TiCoRhIr in Pmmm, 193Ir Mössbauer spectrum | r2SCAN meta-GGA | Ir Mössbauer shift δ (w.r.t. Ir metal) 1.18 mm/s
BeGd₂Ir₂ in Immm, #71, Ir-193 Moessbauer spectrometry | r2SCAN meta-GGA | Ir Mössbauer shift δ (w.r.t. Ir metal) 1.66 mm/s
IrLa₃Sn₂ in Pnma, #62, Ir-193 Moessbauer spectrometry | r2SCAN meta-GGA | Ir Mössbauer shift δ (w.r.t. Ir metal) 0.92 mm/s